Simulation summary

formula & space group & case & functional & net spin moment [μB/atom] \\
\hline
AlVO4 & P2/c & - & DFT (r2SCAN) & 0.00 \\
PtAsP & #198 & - & r2SCAN+rVV10 & 0.00 \\
Nb8Co (100) & #139 & film 14.4 angstroms in thickness & DFT (PBEsol) & 0.08 \\
BiFe2ScO6 & R3 & - & r2SCAN+U & 0.00 \\
LuWO4 & #88 & - & r2SCAN+U & 0.00 \\
TlCoScF6 & #12 & - & r2SCAN+U & 0.00 \\
CuAl3O5 & #11 & - & DFT (r2SCAN) & 0.00 \\
Mg40CdZn7N32 & Imm2 & - & r2SCANh & 0.00 \\
LaCoBC (100) & #129 & film 9.3 angstroms in thickness & DFT (PBEsol) & 0.09 \\
Cu5O2(SeO3)2Cl2 & P21/c & - & r2SCAN+U & 0.00 \\
YFeC2 & Amm2 & - & PBEsol+SOC & 0.19 \\
Cu4Co4Pt2MnNi & #139 & - & WC & 0.97 \\
LaTi2Co2 & #139 & - & DFT (r2SCAN) & 0.00 \\
CaW(PO4)2 & #12 & - & r2SCAN+U & 0.00 \\
GdSbO4 & #13 & - & HISS & 1.17 \\
Co2(TeO3)Br2 & #56 & - & r2SCAN+U+rVV10 & 0.00 \\